Simulation summary

* Ni2 Pd1 Sn4 (R3̄m): r2SCAN formation energy relative to the convex hull 2 meV per atom, atomisation energy per atom 4.04 eV per atom, N(EF) 0.31 per eV per atom, band-structure Sommerfeld coefficient γ_band 5.18 mJ/(mol K²), crystal density 8.69 g/cm^3, formation energy per atom including spin-orbit coupling -0.258 eV per atom
* Ir1 Ni1 Rh1 V1 (Pmmm): r2SCAN formation energy relative to the convex hull 19 meV per atom, atomisation energy per atom 5.85 eV per atom, N(EF) 0.61 per eV per atom, band-structure Sommerfeld coefficient γ_band 5.80 mJ/(mol K²), crystal density 13.1 g/cm^3, formation energy per atom including spin-orbit coupling -0.383 eV per atom
* Al3 Si1 Y4 (Imm2): r2SCAN formation energy relative to the convex hull 5 meV per atom, atomisation energy per atom 4.59 eV per atom, N(EF) 0.49 per eV per atom, band-structure Sommerfeld coefficient γ_band 9.28 mJ/(mol K²), crystal density 3.99 g/cm^3
* Sc3Ru (Pnma): r2SCAN formation energy relative to the convex hull 12 meV per atom, atomisation energy per atom 4.97 eV per atom, N(EF) 0.68 per eV per atom, band-structure Sommerfeld coefficient γ_band 6.44 mJ/(mol K²), crystal density 4.62 g/cm^3
* P1 Sb2 Se1 Sr6 (P2₁/c): r2SCAN+rVV10 formation energy relative to the convex hull 98 meV per atom, atomisation energy per atom 3.73 eV per atom, N(EF) 0.21 per eV per atom, band-structure Sommerfeld coefficient γ_band 4.9 mJ/(mol K²), crystal density 4.04 g/cm^3, formation energy per atom including spin-orbit coupling -1.379 eV per atom
* Mn3BrCl7 (P3m1): r2SCAN+U+rVV10 formation energy relative to the convex hull 80 meV per atom, N(EF) 0.66 per eV per atom, band-structure Sommerfeld coefficient γ_band 17.2 mJ/(mol K²), crystal density 3.07 g/cm^3
* Cr1 Mn2 Zn1 (Fm3̄m): r2SCAN formation energy relative to the convex hull 0.0 meV per atom, atomisation energy per atom 2.93 eV per atom, N(EF) 0.44 per eV per atom, band-structure Sommerfeld coefficient γ_band 4.12 mJ/(mol K²), crystal density 6.63 g/cm^3
* Na2Pa2HfSe6 (C2/m): r2SCAN+rVV10 formation energy relative to the convex hull 72 meV per atom, atomisation energy per atom 5.03 eV per atom, N(EF) 0.59 per eV per atom, band-structure Sommerfeld coefficient γ_band 15.4 mJ/(mol K²), crystal density 6.67 g/cm^3, formation energy per atom including spin-orbit coupling -1.493 eV per atom
* Al8 Au4 Si1 Sr1 (I4/mmm): r2SCAN formation energy relative to the convex hull 0.0 meV per atom, atomisation energy per atom 4.03 eV per atom, N(EF) 0.22 per eV per atom, band-structure Sommerfeld coefficient γ_band 7.3 mJ/(mol K²), crystal density 7.05 g/cm^3, formation energy per atom including spin-orbit coupling -0.577 eV per atom
* B2 La2 N3 Ni2 Y1 (I4/mmm): r2SCAN formation energy relative to the convex hull 47 meV per atom, atomisation energy per atom 5.99 eV per atom, N(EF) 0.48 per eV per atom, band-structure Sommerfeld coefficient γ_band 11.2 mJ/(mol K²), crystal density 6.80 g/cm^3
* La2ScRh4Si3 (P-4m2): r2SCAN formation energy relative to the convex hull 17 meV per atom, atomisation energy per atom 5.85 eV per atom, N(EF) 0.52 per eV per atom, band-structure Sommerfeld coefficient γ_band 12.2 mJ/(mol K²), crystal density 7.42 g/cm^3
* Al4 La2 Pd3 Pt1 (P4̄m2): r2SCAN formation energy relative to the convex hull 25 meV per atom, atomisation energy per atom 4.98 eV per atom, N(EF) 0.73 per eV per atom, band-structure Sommerfeld coefficient γ_band 17.2 mJ/(mol K²), crystal density 7.60 g/cm^3, formation energy per atom including spin-orbit coupling -0.952 eV per atom